Calculated properties

## S3 Se1 Zr2 (Pmn2_1)
HSE06 + SOC results
undoped conductivity over relaxation time (900 K): 0.0017 ×10¹⁸ per Ω m s